DFT results

## Pt3Ru (Pm-3m)
PBEsol results
average linear thermal expansion coefficient at 300 K: 7.907 10⁻⁶/K
Grüneisen coefficient at a temperature of 300 K: 2.528
constant-pressure heat capacity (Cp) at 300 K: 101.76 J/(mol K)
standard entropy at 298.15 K: 149.76 J/(mol K)

## Rb3Cu2Cl7 (Ccce)
r²SCAN+rVV10 results
vib. entropy (50 K): 78 J/(mol K)
vib. entropy (100 K): 200 J/(mol K)
vib. entropy (200 K): 373 J/(mol K)
vib. entropy (298 K): 485 J/(mol K)
vib. entropy (600 K): 690 J/(mol K)
vib. entropy (1000 K): 841 J/(mol K)

## amorphous Hf0.67Al0.33OxNy (N/(N+O) = 0.14)
r²SCAN+rVV10 results
remark: a learned potential made the glass
vibrational entropy (300 K): 2.20 k_B per atom
zero-point energy: 74.5 meV/atom

## NbZn2In (P4/mmm)
r2SCAN results
energy above hull (E_hull): 25 meV/atom
cohesive energy per atom: 3.09 eV/atom
total DOS at the Fermi energy: 0.23 per eV per atom
unenhanced Sommerfeld coefficient γ: 2.16 mJ/(mol K²)
volumetric mass density: 8.43 g cm⁻³